- rhombohedral AsBrZn$_2$ (R3m): PBE volume of the unit cell (hexagonal axes) 332.7 Å³, number of formula units Z 3, volume per atom 27.73 Å³
- rhombohedral gold boride AuB$_4$ (R$\bar{3}$m): r²SCAN unit cell volume (hexagonal axes) 131.9 Å³, number of atoms in the cell 15
- Ca2Cu2SiGe (P-6m2): PBEsol volume of the conventional unit cell 118.1 Å³, number of formula units Z 1, volume per atom 19.68 Å³
- monoclinic Ga$_2$Se$_2$Te$_2$Zn (C2): PBE0 volume of the conventional unit cell 387.9 Å³, number of formula units Z 2, volume per atom 27.71 Å³